First-principles data

According to GGA-PBE, Nb7B6C3 in Cmmm, #65 has a conventional cell volume (32 atoms) of 339.2 Å³.

According to LDA, ScSb in P63/mmc has a conventional cell volume (4 atoms) of 117.1 Å³.

At the GGA-PBEsol level, NiCr2SnO6 in R3, #146 shows a conventional cell volume (hexagonal axes, Z = 3) of 306.1 Å³ and a volume per atom of 10.20 Å³.

According to GAM, ZrFeRh4 in F-43m has a conventional cell volume of 385.8 Å³, a number of atoms in the cell of 24 and a volume per atom of 16.07 Å³.